DFT results

crystal; space group; case; method; remark; result; experiment
CoTiAl3; P3m1; -; PBEsol; -; average DOS within approximately ±0.2 eV of the Fermi level 0.640 states/eV per atom; -
fcc metallic silver; -; external pressure of 1.5 GPa; PBEsol; doubtful; average DOS within approximately ±0.2 eV of the Fermi level 0.262 states/eV per atom; -
white tin (elemental tin); -; under biaxial strain of -1.6% in the (001) plane; PBEsol; -; "average DOS within approximately ±0.2 eV of the Fermi level 0.450 states/eV per atom; Fermi velocity averaged over the Fermi surface 12.98 10⁵ m/s; polarization-averaged intraband plasma energy 9.122 eV; unscreened plasma energy in the basal plane 9.390 eV; ħω_p,c 8.562 eV; bulk resistivity × MFP, directional mean 8.365 10⁻¹⁶ Ω m²"; -
tantalum monoboride; -; (110) slab, thickness of about 11 Å, with substitution of the outermost Ta by Zr; PBEsol; -; average DOS within approximately ±0.2 eV of the Fermi level 0.451 states/eV per atom; -
Ta; Im-3m; at 12 GPa; PBEsol; -; "average DOS within approximately ±0.2 eV of the Fermi level 1.233 states/eV per atom; Fermi velocity averaged over the Fermi surface 6.524 10⁵ m/s"; -
B2 CaPd; -; -; optB86b-vdW; -; "average DOS within approximately ±0.2 eV of the Fermi level 0.378 states/eV per atom; Fermi velocity averaged over the Fermi surface 6.369 10⁵ m/s; Hill-averaged shear modulus G_H 22.31 GPa; Young's modulus (Voigt–Reuss–Hill average) 59.75 GPa; elastic stiffness constant C11 80.99 GPa; elastic stiffness constant C12 52.29 GPa"; -
B32 ZnLi; -; +1.8% shear, axes [001] and [110]; PBE; -; "average DOS within approximately ±0.2 eV of the Fermi level 0.317 states/eV per atom; Fermi velocity averaged over the Fermi surface 9.923 10⁵ m/s; strain energy E_s 0.604 meV/atom; σ_shear 0.776 GPa"; -
Cd-Au compound CdAu5; F-43m; -; PBE+D3(BJ); -; average DOS within approximately ±0.2 eV of the Fermi level 0.249 states/eV per atom; -
tantalum niobium carbide Ta2NbC3; P-3m1; (10-10) facet, d_slab = 13.7 Å; PBEsol; -; average DOS within approximately ±0.2 eV of the Fermi level 0.309 states/eV per atom; -
theta-TaN; P-6m2; -; r2SCAN; -; average DOS within approximately ±0.2 eV of the Fermi level 0.029 states/eV per atom; -
palladium niobium sulfide PdNb2S6; C2/m; nanosheet, 2L; PBE+D3(BJ); -; average DOS within approximately ±0.2 eV of the Fermi level 0.160 states/eV per atom; -
TiNiSb; F-43m; -; SCAN; -; "average DOS within approximately ±0.2 eV of the Fermi level 0.923 states/eV per atom; Fermi velocity averaged over the Fermi surface 2.815 10⁵ m/s"; -
B1 cadmium monoxide; -; -; PBEsol; doubtful; average DOS within approximately ±0.2 eV of the Fermi level 0.048 states/eV per atom; -
W; Im-3m; -; LDA; -; "average DOS within approximately ±0.2 eV of the Fermi level 0.462 states/eV per atom; Fermi velocity averaged over the Fermi surface 8.559 10⁵ m/s; Hill-averaged shear modulus G_H 157.4 GPa; Young's modulus (Voigt–Reuss–Hill average) 409.2 GPa; elastic stiffness constant C11 568.1 GPa; elastic stiffness constant C12 227.1 GPa"; shear modulus 161 GPa (bcc), Young's modulus 407 GPa (bcc, 298 K), C11 533 GPa (bcc), C12 198 GPa (cubic, single crystal, 293 K)
niobium antimonide Nb5Sb4; I4/m; -; PBE; -; average DOS within approximately ±0.2 eV of the Fermi level 0.463 states/eV per atom; -
fluorite-type niobium dihydride; -; [001] axis strained uniaxially by +1.2%; PBE; -; "average DOS within approximately ±0.2 eV of the Fermi level 0.328 states/eV per atom; Fermi velocity averaged over the Fermi surface 5.470 10⁵ m/s"; -